C19H14Au2Cl2NP [P-1] by r²SCAN+rVV10 => formation energy 0.00 eV per atom
cubic Au2CuGa [Fm-3m] by r2SCAN meta-GGA => calculated band gap 0.00 eV
rhombohedral Sc2Ag2C [R-3m] by vdW-DF2 => density of states within about 0.2 eV of the Fermi level 0.453 states/eV per atom
Fe5B6 [Cmmm], u: 6.6, j: 0.41, double counting: fixed, bands: pbesol, kelvin: 600 by PBEsol+DMFT at 600 K with U = 6.6 eV, J = 0.41 eV and a fixed double counting => magnetic ions' share of the states at the poorer edge of the gap by DMFT, taken as 0 if there is no gap or a wide band sets it 0.00 %
rhombohedral RbK3Zn4Cl12 [R32] by r²SCAN+rVV10 => energy above hull 123 meV/atom, cohesive energy 2.99 eV/atom, density 2.14 g/cm³
monoclinic CoRu3As8 [P2/m] by r2SCAN meta-GGA => states at the Fermi level 0.093 per eV per atom
rock-salt RaSe [Fm-3m] by PBEsol+SOC => formation energy -1.90 eV per atom
AgBiP2S6 [P-1] by r²SCAN shifted to the HSE06 gap with spin–orbit coupling => calculated onset above band gap 0.34 eV, onset of direct absorption at 10 per μm 2.50 eV, direct absorption at 589 nm 2.2 per μm, efficiency of an ideal solar cell 0.5 μm thick by direct absorption 19.4 %
monoclinic HfTaPt4 [C2/m] by r2SCAN meta-GGA => shear modulus 83.0 GPa, Young's modulus 223 GPa, Poisson ratio 0.34, density 18.9 g/cm³, hydrostatic bulk modulus 235 GPa, universal anisotropy index 1.2
orthorhombic NaCuHfS3 [Cmcm] by r²SCAN shifted to the HSE06 gap => refractive index at 589 nm (along a) 2.96, refractive index at 589 nm (along b) 2.73, refractive index at 589 nm (along c) 3.07
monoclinic Ba3As [C2/m] by r²SCAN+rVV10 => spin polarisation of the current, negative for the minority spin -14 %, root-mean-square Fermi velocity 1.51 10⁵ m/s, lowest plasma frequency of any direction 0.41 eV, resistivity times mean free path 335.4 10⁻¹⁶ Ω m², resistivity times mean free path, along the best axis 233.6 10⁻¹⁶ Ω m², resistivity times mean free path, along the worst axis 466.2 10⁻¹⁶ Ω m²
Sc5Pt4Sn [P4/mmm], +2.4% uniaxial strain along [100] by MACE-MPA-0 (machine-learned potential) => energy relative to the unstrained cell 1.969 meV/atom, uniaxial stress, positive in tension 1.417 GPa
tetragonal Ir12Co2Ni [I4/m], biaxially strained by +1.6% in the (001) plane by vdW-DF-cx => magnetic moment 0.16 μB per atom
monoclinic La6N3SeS2 (001) surface [C2/m], outermost layer a half layer of Se, subsurface La by r2SCAN meta-GGA => work function 2.75 eV
Ca2MgO3 [P-3m1], Cs on Ca's site by r²SCAN, against HSE06's band edges => defect's acceptor level, above the valence-band top 1.58 eV, defect's deepest level, from the nearer band edge 1.58 eV
monoclinic sodium metastannate [C2/c], T = 300 K by r2SCAN meta-GGA => cubic forces at classical thermal displacements percent of harmonic 17, four phonon percent of heat carrying phonons scattering 11, tunnelling percent of conductivity 8